Computed values

formula & space group & system & functional & remark & result \\
\hline
RuSi2 & P4/mmm & - & r²SCAN & - & density of states within about 0.4 eV of the Fermi level 0.285 states/eV per atom \\
Pd$_{4}$AuAl & P$\bar{1}$ & - & PBEsol & - & density of states within about 0.4 eV of the Fermi level 0.631 states/eV per atom; highest zone-centre vibration of the computed cell 240.1 cm⁻¹ \\
TiVB$_{2}$ & Pmc2$_{1}$ & (1,1) superlattice & r²SCAN & - & density of states within about 0.4 eV of the Fermi level 0.405 states/eV per atom \\
ZrNbCu$_{2}$Sn$_{4}$ & Cm & at 8 gigapascals & HSE06 & - & density of states within about 0.4 eV of the Fermi level 0.234 states/eV per atom \\
TaVPt$_{2}$ & P4/mmm & - & TM & - & density of states within about 0.4 eV of the Fermi level 0.727 states/eV per atom; energy of mixing from VPt and TaPt in the P4/mmm structure -10.33 meV/atom \\
Ti$_{6}$TaIn$_{5}$ & Cmmm & Sn$_\text{In}$ center (site 1 of 3), 10% Sn substitution & BEEF-vdW & - & density of states within about 0.4 eV of the Fermi level 0.994 states/eV per atom \\
LaPd$_{5}$Ag$_{2}$ & C2/m & Pt$_\text{Pd}$ center (next to 4 Ag, 2 La and 6 Pd), site fraction 1/20 & HSE06 & - & density of states within about 0.4 eV of the Fermi level 0.184 states/eV per atom \\
MgHg$_{2}$Hf$_{3}$Ti$_{3}$Ag$_{3}$ & Cmm2 & uniaxial strain ε = +1% along [010] & optPBE-vdW & - & density of states within about 0.4 eV of the Fermi level 0.664 states/eV per atom \\
Ti$_{2}$IrPdCu$_{2}$Al$_{2}$ & P$\bar{4}$m2 & Au$_\text{Pd}$ center, site fraction 1/4 & r2SCAN+rVV10 & - & density of states within about 0.4 eV of the Fermi level 0.480 states/eV per atom \\
Sc4ZrRh5 & P4/mmm & Hf substituting for Zr, 1 in 4 & vdW-DF3-opt1 & - & density of states within about 0.4 eV of the Fermi level 0.582 states/eV per atom \\
Ti$_{6}$Nb$_{2}$PdPt$_{3}$ & I4mm & - & GAM & - & density of states within about 0.4 eV of the Fermi level 1.312 states/eV per atom \\
Hf$_{3}$Pd$_{4}$ & R$\bar{3}$ & neutral Hf$_\text{Pd}$ center (12-fold site), supercell of 28 atoms & r²SCAN & - & density of states within about 0.4 eV of the Fermi level 0.702 states/eV per atom \\
Ag$_{8}$In$_{3}$Au & R3m & - & HSEsol & doubtful: the k-mesh, or the interpolation on it, may be too coarse & density of states within about 0.4 eV of the Fermi level 0.312 states/eV per atom \\
SnGeC$_{4}$ & P3m1 & - & LDA & - & density of states within about 0.4 eV of the Fermi level 0.227 states/eV per atom \\
Fe$_{11}$Si & Cmmm & at 6 gigapascals & r²SCAN & - & density of states within about 0.4 eV of the Fermi level 0.583 states/eV per atom; spin polarisation near the Fermi level -35.83 %; largest spin moment on one atom 2.667 μB \\
1T-TiS$_{2}$ & P$\bar{3}$m1 & - & GFN1-xTB (tight binding) & doubtful: it relaxed to a cell whose proportions differ from the given one's by over 8% & density of states within about 0.4 eV of the Fermi level 1.675 states/eV per atom \\